Within DFT-PBEsol, LaScAs in P4/nmm is found to have an electronic DOS in a window of about ±0.2 eV centered on the Fermi energy of 1.266 states/eV per atom, a shear modulus (VRH average) of 31.15 GPa, an E_Hill of 81.47 GPa, an elastic stiffness coefficient c11 of 116.8 GPa, an elastic stiffness coefficient c12 of 56.02 GPa and an elastic stiffness coefficient c13 of 41.78 GPa.
Within DFT-PBEsol, ZnCu2SiO2Se2 in Fmm2, no. 42 (at a pressure of 8 GPa) is found to have an electronic DOS in a window of about ±0.2 eV centered on the Fermi energy of 0.152 states/eV per atom.
SnY3Mg2 in P-3m1, no. 164 was studied in DFT-r2SCAN, where its electronic DOS in a window of about ±0.2 eV centered on the Fermi energy equals 0.610 states/eV per atom, its shear modulus (VRH average) equals 30.47 GPa, its E_Hill equals 76.81 GPa, its elastic stiffness coefficient c11 equals 111.9 GPa, its elastic stiffness coefficient c12 equals 32.93 GPa and its elastic stiffness coefficient c13 equals 17.82 GPa.
LaZn3Al in I4mm (at 2 GPa) was studied in OFR2, where its electronic DOS in a window of about ±0.2 eV centered on the Fermi energy equals 0.422 states/eV per atom.
Zn3Au2Ni3 in P-4m2, no. 115 (-1.5% [001] uniaxial strain) was studied in DFT-r2SCAN, where its electronic DOS in a window of about ±0.2 eV centered on the Fermi energy equals 0.361 states/eV per atom, its energy relative to the unstrained structure equals 0.770 meV per atom and its uniaxial normal stress (compression negative) equals -1.356 GPa.
A (110) slab of GaHfSc2 in P4/mmm, no. 123 (slab thickness = 4.5 Å) was studied in WC, where its electronic DOS in a window of about ±0.2 eV centered on the Fermi energy equals 0.967 states/eV per atom.
Al5Ru in P-3m1, no. 164 was studied in DFT-PBEsol, where its electronic DOS in a window of about ±0.2 eV centered on the Fermi energy equals 0.454 states/eV per atom, its shear modulus (VRH average) equals 54.62 GPa, its E_Hill equals 139.9 GPa, its elastic stiffness coefficient c11 equals 192.1 GPa, its elastic stiffness coefficient c12 equals 61.31 GPa and its elastic stiffness coefficient c13 equals 65.22 GPa.
CrCo in P4/mmm was studied in DFT-PBEsol, where its electronic DOS in a window of about ±0.2 eV centered on the Fermi energy equals 0.785 states/eV per atom and its mean Fermi speed equals 4.037 10⁵ m/s.
Within DFT-r2SCAN, Al3RhRu2 in Cmmm, no. 65 is found to have an electronic DOS in a window of about ±0.2 eV centered on the Fermi energy of 0.609 states/eV per atom, a Drude plasma energy ħω_p averaged over directions of 6.357 eV and a directionally averaged resistivity–mean free path product of 8.331 10⁻¹⁶ Ω m².
Cr5Ta3 in Cmmm, no. 65 was studied in DFT-PBEsol, where its electronic DOS in a window of about ±0.2 eV centered on the Fermi energy equals 0.647 states/eV per atom.
Within AM05, VLa4P2Se in P2/m, no. 10 (remark: not the ground state) is found to have an electronic DOS in a window of about ±0.2 eV centered on the Fermi energy of 0.620 states/eV per atom, a DOS spin polarization near E_F of 15.94 % and a largest atomic spin magnetic moment of 2.891 μ_B.
Within TM, BaPdCuSb2 in P4/nmm (remark: doubtful) is found to have an electronic DOS in a window of about ±0.2 eV centered on the Fermi energy of 0.368 states/eV per atom.
Within DFT-r2SCAN, Ag2Hf in P4/nmm, no. 129 (at a pressure of 2.5 GPa) (remark: doubtful) is found to have an electronic DOS in a window of about ±0.2 eV centered on the Fermi energy of 0.336 states/eV per atom.
VNi2AgS4 in P-42m, no. 111 ((001) biaxial strain, ε = +1%) was studied in DFT (LDA) (remark: doubtful: the smearing may have much effect on the result), where its electronic DOS in a window of about ±0.2 eV centered on the Fermi energy equals 1.169 states/eV per atom and its largest atomic spin magnetic moment equals 0.000 μ_B.
Within LDA (VWN), VW in Fd-3m (+0.75% biaxial strain in the (111) plane) is found to have an electronic DOS in a window of about ±0.2 eV centered on the Fermi energy of 0.887 states/eV per atom and a mean Fermi speed of 5.202 10⁵ m/s.
AlTaZrC in P63mc, no. 186 was studied in DFT (LDA), where its electronic DOS in a window of about ±0.2 eV centered on the Fermi energy equals 0.312 states/eV per atom.